DFT results

Zr2Si/Si(001), with segregated Mo | r2SCAN with HSE06 band edges (remark: this method failed its lab check) | n-SBH 0.30 eV | p-SBH 0.82 eV
ScPd3/AlGaN2(000-1) | r2SCAN with HSE06 band edges (remark: this method failed its lab check) | n-SBH 0.47 eV | p-SBH 3.71 eV
Im-3m V(110) on P21/c Ba2TiO4(10-1) | r2SCAN+rVV10 with HSE06 band edges (remark: this method failed a lab check: a barrier's change between two metals on one substrate) | n-SBH 0.95 eV | p-SBH 4.81 eV
single-layer ZrS3 on a Pd(110) electrode | r2SCAN+rVV10 with HSE06 band edges (remark: the sheet didn't stay whole; this method failed a lab check: a barrier's change between two contacts, against spectra) | n-SBH 0.492 eV | p-SBH 1.532 eV
Sr4P2O(001) with a TiGa3(101) overlayer | r2SCAN+rVV10 with HSE06 band edges (remark: this method failed a lab check: a barrier's change between two metals on one substrate) | n-SBH 0.46 eV | p-SBH 1.44 eV